crystal, symmetry, system, theory, result
calcium magnesium molybdenum selenide (CaMgMo6Se8), P-1, "neutral Se vacancy (VSe), Se-rich", r2SCAN, formation energy 3.42 eV
ScNiPt4Ga2, P4/mmm, -, r2SCAN, absorption of a small sphere in water (400 to 700 nm) 13 μm²/μm³; absorption of a small sphere in water (700 to 1350 nm) 3.8 μm²/μm³
intermetallic MnRhPtGa, I-4m2, -, r2SCAN, colour CIELAB (L*) 81; colour CIELAB (a*) -1; colour CIELAB (b*) -1; colour CIELAB (C*) 2
PrTbH2Br4, P-6m2, -, r2SCAN+rVV10, hole mass (in the ab plane) 2.2 m_e; hole mass (along c) 3.2 m_e
HfZrS2Se2, C2/m, "sheet, 1 layer", r2SCAN+D3(BJ), cleavage energy 0.33 J/m²
intermetallic Sc3Au4Zn2In2, P-3m1, -, r2SCAN, plasma frequency 4.28 eV; rms Fermi velocity 5.18 ×10⁵ m/s; resistivity times mean free path 15.3 ×10⁻¹⁶ Ω m²; lowest plasma frequency 4.13 eV; highest plasma frequency 4.56 eV; resistivity times mean free path along best axis 13.1 ×10⁻¹⁶ Ω m²
intermetallic Nb2PdSn, P21/m, -, r2SCAN, width of hyperbolic range 0.00 eV; mean interband ε2 from 800 to 2500 nm 51
barium terbium plutonium oxide (BaTbPuO6), P-31c, -, r2SCAN, hole mass (in the ab plane) 7.2 m_e; hole mass (along c) 2.4 m_e
PdSeO3, C2/m, Fe-on-Pd substitution (FePd), r2SCAN+rVV10 with HSE06 band edges, transition level above valence band (+1/0) 0.68 eV; transition level below conduction band (+1/0) 1.52 eV
gadolinium iodide (GdI3), C2/m, -, r2SCAN+rVV10, "electrons per atom (filled shells, Gd 5d) 1.8; electrons per atom (filled shells, Gd 4f) 7.1; band centre from the valence band top (filled shells, Gd 4f) -4.53 eV; electrons per atom (filled shells, I 5p) 5.3; band centre from the valence band top (filled shells, I 5p) -1.33 eV"
Cu(SO4)2, C2/m, -, r2SCAN with spin–orbit coupling, magnetic anisotropy constant 0.099 MJ/m³; magnetic anisotropy energy 0.085 meV per magnetic atom
gallium hafnium bromide (Ga2HfBr6), P-31m, -, HSE06, calculated band gap 2.94 eV
strontium gold aluminum silicide (SrAu4Al8Si), P4mm, -, r2SCAN, states at the Fermi level 0.27 per eV per atom
NaGeAs, P63mc, on the lattice of NaGeP, PBEsol, calculated band gap 0.40 eV
MgTlO6I (11-20), P312, 10.4 Å film, HSE06, surface ionization energy 8.78 eV
intermetallic MnGa4 (211), Im-3m, "outermost layer 2 Ga, subsurface MnGa2", r2SCAN, work function 4.29 eV
C2H8CoMoN2O4, P21/c, -, r2SCAN+rVV10, field gradient Vzz (Co) 11.6 ×10²¹ V/m²; field gradient's asymmetry (Co) 0.65; quadrupole coupling size (Co) 118 MHz; highest NQR line (Co) 24.1 MHz; field gradient Vzz (Mo) -4.80 ×10²¹ V/m²; field gradient's asymmetry (Mo) 0.72
ScAlBr6, Fm-3m, -, r2SCAN, electron effective mass 0.50 electron masses
FrP7, Pbcm, -, r2SCAN+rVV10, energy above hull 0.0 meV/atom; density 3.40 g/cm³; formation energy with spin-orbit coupling -0.243 eV/atom
MgHfNiIr, F-43m, -, r2SCAN, elastic constant (C11) 196 GPa; elastic constant (C12) 153 GPa; elastic constant (C44) 84.4 GPa
orthorhombic Ta3N5, -, interstitial C atom (C_i), "the study of a defect (r2SCAN, against HSE06's band edges)", "defect's formation energy in mid-gap, under the growth that favours it 1.08 eV; interstitial's formation energy in mid-gap, from its element 1.08 eV"
Ti2ON2, P1, -, r2SCAN, electron density of states mass 0.97 m_e; effective density of conduction states at 300 K 2.4e+19 per cm³; distance to the next conduction band 0.64 eV; hole mass 2.1 m_e; hole density of states mass 3.5 m_e; effective density of valence states at 300 K 1.7e+20 per cm³
SrCa2AuN, P4/mmm, -, r2SCAN, reflectance (450 nm) 28 %; reflectance (550 nm) 14 %; reflectance (633 nm) 21 %; reflectance (650 nm) 22 %
SrPb2O2I2, C2/m, -, HSE06+BSE, binding energy of the lowest direct exciton 0.451 eV; energy of the lowest bright exciton 2.997 eV; refractive index at 589 nm with excitons 2.504